DFT results

r2SCAN+rVV10 run on glassy Si-Ba-Zr-O (cation ratio Si:Ba:Zr = 58:26:16) (remark: a learned potential made the glass) finished: density = 3.762 g/cm^3, Young's modulus E = 64.630 GPa, avg. CN of cations = 5.253, average bond length = 2.166 Å, formation energy = -3.204 eV atom⁻¹